Compound  Space group  Theory  Electron effective mass along [010] [mₑ]  Electron mass 15° off the c-axis [mₑ]  Effective mass of electrons at an angle of 15° to the normal of the (100) plane [mₑ]
TiRb2I4Br2  C2/m  r2SCAN+rVV10  1.1  15  33